Simulation summary

We ran HSEsol on CdPdNiIn (F-43m, no. 216) and found that its unit cell volume is 250.0 Å³, its number of formula units Z is 4 and its volume per atom is 15.62 Å³.

When Ba$_2$AuAg$_3$Sn$_4$ (P-4m2, no. 115) is calculated with PET-OMAD-S (machine-learned potential), the unit cell volume (10 atoms) is 257.0 Å³ and the volume per atom is 25.70 Å³.

We ran r2SCAN+U on Sr3LaCr2Mo2O12 (Pm) and found that its unit cell volume is 243.4 Å³ and its number of atoms in the cell is 20.

We ran PBE on InGa$_2$Al$_2$P$_5$ (Cm, no. 8) and found that its unit cell volume is 437.1 Å³, its number of atoms in the cell is 20 and its volume per atom is 21.86 Å³.

We ran PET-OMat-S (machine-learned potential) on Al5N4As (I-4m2) and found that its unit cell volume (20 atoms) is 250.7 Å³.

We ran SG4 on Cs4BeBi2 (R-3m) and found that its unit cell volume (hexagonal axes) is 1068 Å³ and its number of formula units Z is 3.

When CdHgIn$_8$Sb$_8$Se$_2$ (Cm, no. 8) is calculated with optPBE-vdW, the unit cell volume is 1437 Å³ and the number of atoms in the cell is 40.

When NbVCl$_6$ (Fm-3m, no. 225) is calculated with MS0, the unit cell volume (32 atoms) is 926.1 Å³.

When Sb$_4$SiSe$_8$ (F-43m, no. 216) is calculated with r2SCAN+rVV10, the unit cell volume is 1497 Å³ and the number of formula units Z is 4.

We ran PBE on K$_2$PtC$_2$ (P-3m1, no. 164) and found that its unit cell volume is 123.0 Å³ and its number of atoms in the cell is 5.

We ran PBEsol on CaAuSi$_3$ (I4mm, no. 107) and found that its unit cell volume is 182.1 Å³, its number of atoms in the cell is 10 and its volume per atom is 18.21 Å³.

When Cs$_3$Ca$_2$Cl$_7$ (I4/mmm, no. 139) is calculated with r2SCAN+rVV10, the unit cell volume is 794.2 Å³, the number of formula units Z is 2 and the volume per atom is 33.09 Å³.

When Ti$_2$SnO$_6$ (C222, no. 21) is calculated with PBE, the unit cell volume is 385.1 Å³ and the number of atoms in the cell is 18.

When RbLiBeF$_4$ (P6$_3$, no. 173) is calculated with r2SCAN, the unit cell volume (14 atoms) is 200.9 Å³.

When AgAuSn8 (C222) is calculated with BEEF-vdW, the unit cell volume (20 atoms) is 548.5 Å³.

When Ge$_3$Si$_5$ (P3m1, no. 156) is calculated with GFN1-xTB (tight binding), the unit cell volume (8 atoms) is 182.3 Å³ and the volume per atom is 22.79 Å³.

We ran r2SCAN on PZO (P2$_1$/m, no. 11) and found that its unit cell volume is 139.9 Å³, its number of atoms in the cell is 10 and its volume per atom is 13.99 Å³.

We ran r2SCAN+U on CeTiF6 (Immm) and found that its unit cell volume is 314.7 Å³ and its number of atoms in the cell is 16.

When MgGeTeO$_6$ (P312, no. 149) is calculated with PBEsol, the unit cell volume is 98.01 Å³ and the number of atoms in the cell is 9.

When bismuthinite (bismuth(III) sulfide) is calculated with r2SCAN+D3(BJ), the unit cell volume (Z = 4) is 500.6 Å³ and the volume per atom is 25.03 Å³.

When rock-salt SrS (Fm-3m) is calculated with r2SCAN, the unit cell volume is 221.1 Å³, the number of formula units Z is 4 and the volume per atom is 27.64 Å³.

We ran PBEsol on Cs2TlNiF6 (Fm-3m) and found that its unit cell volume (Z = 4) is 701.9 Å³.

When HfCrRuAl (F-43m, no. 216) is calculated with PBEsol, the unit cell volume is 240.6 Å³ and the number of formula units Z is 4.

When delafossite PdCrO$_2$ is calculated with rVV10, the unit cell volume (hexagonal axes) is 138.6 Å³ and the number of formula units Z is 3.